{"compound": "Hf3Co2CuSn3", "space_group": "P3m1", "method": "DFT-r2SCAN", "magnetic moment [μB/formula unit]": 0.78}
{"compound": "LiTiCoGe", "space_group": "F-43m", "method": "DFT-r2SCAN", "magnetic moment [μB/formula unit]": 0.00}
{"compound": "HgB2O4", "space_group": "C2/c", "method": "DFT-r2SCAN", "magnetic moment [μB/formula unit]": 0.00}
{"compound": "MgV4O4(PO4)4", "space_group": "P-1", "method": "r2SCAN+U", "magnetic moment [μB/formula unit]": 2.00}